Calculated properties

r2SCAN predicts that LiPbRhF$_6$ [P$\bar{3}$1c, #163] has an average electron effective mass of 3.50 m0.
LDA predicts that C3H7PO2 [P-1] (at 3 GPa) (remark: doubtful) has an average electron effective mass of 3.39 m0.
r2SCAN+rVV10 predicts that C$_{15}$H$_{16}$INO [P$\bar{1}$, #2] has an average electron effective mass of 2.80 m0.
r2SCAN gives MgPbSnS$_3$ [P3m1, #156] an average electron effective mass of 0.31 m0.
r2SCAN+U gives K$_2$FeO$_4$ [Pnma, #62] an average electron effective mass of 5.20 m0.
r2SCAN+U+rVV10 predicts that Rb$_2$VBr$_4$Cl$_2$ [I4/mmm, #139] has an average electron effective mass of 3.30 m0.
r2SCAN+U+rVV10 gives CuMn2O6 [P-31m] an average electron effective mass of 2.90 m0.
r2SCAN predicts that Li$_2$TlBi$_3$S$_6$ [C2/m, #12] has an average electron effective mass of 0.25 m0.
r2SCAN+rVV10 gives Cs$_2$AgSbCl$_6$ double perovskite an average electron effective mass of 0.37 m0.
r2SCAN+rVV10 gives Cu$_2$MnSiTe$_4$ [I$\bar{4}$2m, #121] an average electron effective mass of 1.60 m0.
r2SCAN gives La$_4$Si$_2$O$_7$S$_3$ [I4$_1$/amd, #141] an average electron effective mass of 4.30 m0.
PBEsol predicts that Mg$_2$Sn$_3$O$_8$ [C2/m, #12] has an average electron effective mass of 0.29 m0.